Calculated properties

Pd₃Mg₂In in #164
functional: HSEsol
remark: doubtful: it includes the strain energy of another functional's geometry
energy of mixing from PdIn and PdMg in the Pm-3m structure: -44.61 meV/atom